Simulation summary

[PBEsol + SOC] hafnium indium carbide MAX phase: critical temperature Tc (Coulomb pseudopotential μ* = 0.10) = 0.00 K, critical temperature Tc (Coulomb pseudopotential μ* = 0.16) = 0.00 K
[r2SCAN meta-GGA] orthorhombic Ti3VC4 [Cmmm]: critical temperature Tc (Coulomb pseudopotential μ* = 0.10) = 4.7 K, critical temperature Tc (Coulomb pseudopotential μ* = 0.16) = 1.4 K
[r2SCAN meta-GGA] hexagonal Zr3Cu4Si2 [P-62m]: critical temperature Tc (Coulomb pseudopotential μ* = 0.10) = 0.25 K, critical temperature Tc (Coulomb pseudopotential μ* = 0.16) = 0.00 K
[r2SCAN meta-GGA] rock salt yttrium monoantimonide [Fm-3m]: critical temperature Tc (Coulomb pseudopotential μ* = 0.10) = 0.00 K, critical temperature Tc (Coulomb pseudopotential μ* = 0.16) = 0.00 K